{"formula": "Ba₃ZrO₅", "sg": "I4/mcm", "xc": "r2SCAN+rVV10", "unit cell volume (Z = 4) [Å³]": 661.0}
{"formula": "neptunium monoarsenide (NpAs)", "sg": "Pm-3m", "xc": "GGA-PBE", "unit cell volume (2 atoms) [Å³]": 43.02}